Computed values

SrGaO(BO3) (Pccn, orthorhombic) | r2SCAN | stiffness coefficient c44: 17.3 GPa | stiffness coefficient c55: 33.5 GPa | stiffness coefficient c66: 23.2 GPa
NaPd3Si2 (Imm2, orthorhombic) | r2SCAN | stiffness coefficient c44: 46.2 GPa | stiffness coefficient c55: 58.9 GPa | stiffness coefficient c66: 45.0 GPa
Y4GaTe2S (P2/m, monoclinic) | r2SCAN+rVV10 | stiffness coefficient c46: 21.2 GPa
Hf4ON (P2_1/c, monoclinic) | r2SCAN | stiffness coefficient c46: -0.3 GPa
La2YBi3 (Immm, orthorhombic) | r2SCAN+rVV10 | stiffness coefficient c44: 20.1 GPa | stiffness coefficient c55: 59.8 GPa | stiffness coefficient c66: 20.7 GPa
LaC8 (P6/mmm) | r2SCAN | stiffness coefficient c11: 721 GPa | stiffness coefficient c12: 97.0 GPa | stiffness coefficient c13: 30.8 GPa | stiffness coefficient c33: 201 GPa | stiffness coefficient c44: 19.3 GPa
BaSrPdAg (Amm2) | r2SCAN | stiffness coefficient c44: 16.2 GPa | stiffness coefficient c55: 20.3 GPa | stiffness coefficient c66: 19.6 GPa
MnFeIrGa (F-43m, cubic) | r2SCAN | stiffness coefficient c11: 199 GPa | stiffness coefficient c12: 149 GPa | stiffness coefficient c44: 132 GPa
CrV2Te4 (Cm) | r2SCAN | stiffness coefficient c46: 7.3 GPa
LaNiCuAl (R3m, rhombohedral) | r2SCAN | stiffness coefficient c11: 160 GPa | stiffness coefficient c12: 59.7 GPa | stiffness coefficient c13: 52.5 GPa | stiffness coefficient c33: 110 GPa | stiffness coefficient c44: 22.1 GPa | stiffness coefficient c14: -7.6 GPa
Sn4O(PO4)2 (P2_1/c, monoclinic) | r2SCAN | stiffness coefficient c44: 17.7 GPa | stiffness coefficient c55: 10.5 GPa | stiffness coefficient c66: 26.3 GPa | stiffness coefficient c15: 0.9 GPa | stiffness coefficient c25: 1.7 GPa | stiffness coefficient c35: 6.0 GPa
YNi3B2 (P6/mmm, hexagonal) | r2SCAN | stiffness coefficient c11: 309 GPa | stiffness coefficient c12: 131 GPa | stiffness coefficient c13: 159 GPa | stiffness coefficient c33: 298 GPa | stiffness coefficient c44: 124 GPa
Be2Si2As3P (C2, monoclinic) | r2SCAN | stiffness coefficient c11: 177 GPa | stiffness coefficient c12: 53.8 GPa | stiffness coefficient c13: 35.0 GPa | stiffness coefficient c22: 153 GPa | stiffness coefficient c23: 54.4 GPa | stiffness coefficient c33: 174 GPa
Sc2Ni3CuSi4 (P-4m2, tetragonal) | r2SCAN | stiffness coefficient c11: 244 GPa | stiffness coefficient c12: 72.3 GPa | stiffness coefficient c13: 136 GPa | stiffness coefficient c33: 218 GPa | stiffness coefficient c44: 76.0 GPa | stiffness coefficient c66: 61.4 GPa
La2Rh2Ge (C2/c) | r2SCAN | stiffness coefficient c46: 5.5 GPa
C4H6Cl2CuN2O2 (Pc) | r2SCAN+rVV10 | stiffness coefficient c11: 39.8 GPa | stiffness coefficient c12: 11.6 GPa | stiffness coefficient c13: 17.6 GPa | stiffness coefficient c22: 22.6 GPa | stiffness coefficient c23: 17.4 GPa | stiffness coefficient c33: 42.6 GPa